| crystal | space group | case | theory | remark | result |
|---|---|---|---|---|---|
| Ta2V3W | R-3m | +2% biaxial strain in the (11-20) plane, other dimensions held | PBEsol | doubtful: the average over energy may be far from the value at the Fermi level itself, and can even change the other way | density of states within about 0.2 eV of the Fermi level 0.620 states/eV per atom |
| tetragonal LaAg3Ga | I4mm | - | r2SCAN+SOC | - | density of states within about 0.2 eV of the Fermi level 0.660 states/eV per atom |
| rhombohedral Mo3Pt2Cu3 | R32 | - | PBEsol | - | density of states within about 0.2 eV of the Fermi level 0.533 states/eV per atom |
| YZrB4 | P6/mmm | - | HSE06 | - | density of states within about 0.2 eV of the Fermi level 0.192 states/eV per atom; shear modulus (Hill average) 215.5 GPa; Young's modulus (Hill average) 480.5 GPa; elastic constant C11 512.3 GPa; elastic constant C12 38.26 GPa; elastic constant C13 88.65 GPa |
| ZrS | P4/nmm | -1% biaxial strain in the (001) plane | LDA (VWN) | - | density of states within about 0.2 eV of the Fermi level 0.722 states/eV per atom; mean Fermi velocity 4.284 10⁵ m/s |
| rhombohedral Zr2Mo2CrC5 | R3m | +2% uniaxial strain along [0001], other dimensions held | HSE06 | - | density of states within about 0.2 eV of the Fermi level 0.179 states/eV per atom; spin polarisation near the Fermi level -0.19 %; largest spin moment on one atom 2.537 μB |
| Cu3Si | Pmmm | - | r2SCAN | - | density of states within about 0.2 eV of the Fermi level 0.304 states/eV per atom; mean Fermi velocity 8.457 10⁵ m/s; Drude plasma energy (mean over directions) 7.774 eV; resistivity times mean free path, ρλ (mean over directions) 8.042 10⁻¹⁶ Ω m² |
| hexagonal Cu2Zn4AlSi | P-6m2 | on the lattice of Pt2Zn4AlSi | TASK | - | density of states within about 0.2 eV of the Fermi level 0.257 states/eV per atom |